Simulation summary

* monoclinic RuPS (space group P2_1/c, monoclinic), (010) surface, outermost layer PS, subsurface 2 Ru: r2SCAN position of filled surface states above the valence band edge 0.39 eV, azimuthally averaged tensile surface stress 0.4 N/m